Simulation summary

At the AM05 level, PtV2Mn3C2 [#8] (remark: doubtful: it includes the strain energy of another functional's geometry) shows a formation energy of -0.2 eV/atom.
According to optB86b-vdW, InGaAt6 [C2] (remark: doubtful: it includes the strain energy of another functional's geometry) has a formation energy of -0.5 eV/atom.
At the PET-MAD-S 1.6 (machine-learned potential) level, Ga2In2N3As [#6] shows a formation energy of 0.0 eV/atom.
According to r²SCAN, Np2CdRb3O9 [#164] has a formation energy of -2.4 eV/atom.
According to r²SCAN, Sn2ZnHf6 [#189] has a formation energy of -0.3 eV/atom.
At the r2SCAN+SOC level, Sn2GaAgBa [#107] shows a formation energy of -0.5 eV/atom.
According to MS2, orthorhombic TiYO3 has a formation energy of -3.4 eV/atom.
According to r²SCAN, Zn3CoTi12 [#123] has a formation energy of -0.1 eV/atom.
At the PBEsol level, RuNb5 [#123] shows a formation energy of -0.1 eV/atom.
At the vdW-DF-cx level, AgNiCo4 [#38] (remark: doubtful: it includes the strain energy of another functional's geometry) shows a formation energy of 0.2 eV/atom.
At the HSE06 level, CuBO2 [#122] shows a formation energy of -1.6 eV/atom.
According to r²SCAN, Ta2Mg3N4 [#8] has a formation energy of -1.2 eV/atom.